First-principles data

| compound | symmetry | theory | result |
|---|---|---|---|
| CoMo | P4/mmm | DFT-PBE | volume of the conventional unit cell 80.23 Å³; number of formula units Z 3 |
| GaW₄S₈ | F4̄3m | DFT-PBE | unit cell volume (Z = 4) 944.1 Å³; volume per atom 18.16 Å³ |
| Mg5RhAg | P4/mmm | DFT-r2SCAN | volume of the conventional unit cell (Z = 1) 137.4 Å³ |
| PmAl2Ge2 | P-3m1 | DFT-PBEsol | unit cell volume (5 atoms) 105.4 Å³ |